At the r²SCAN level, Se 3d in monoclinic arsenic(III) selenide (reference: 2H-NbSe2, in space group 194) shows a binding energy relative to the valence band maximum of 53.60 eV, a core-level shift (CLS) of 0.50 eV, a core-level shift excluding final-state screening of 0.15 eV and a BE shift due to core-hole screening of 0.36 eV.